Calculated properties

Task: estimate the r2SCAN+U result for Ba$_3$Nb$_2$VO$_9$ (P$\bar{3}$m1).
Answer: m$_e$* in the ab plane 0.82 m_e and electron m* (∥ c) 0.97 m_e

Q: What does AM05 give for ordered In$_{0.2}$Ga$_{0.8}$P$_{0.4}$Sb$_{0.6}$ (R3m)?
A: The density of states N(E) averaged over approximately E$_F$ ± 0.2 eV is 0.033 states/eV per atom.

Task: estimate the r2SCAN with spin–orbit coupling result for YVSn (P4/nmm).
Answer: magnetocrystalline anisotropy energy per unit volume 0.53 MJ/m³ and magnetic anisotropy ΔE 0.23 meV per magnetic atom

Q: What does r²SCAN give for VS(21$\bar{3}$0) (P6$_3$/mmc) (outermost layer S, subsurface 2 V, S and S)?
A: The sphere-integrated magnetic moment of the topmost vanadium atoms is 2.13 Bohr magnetons.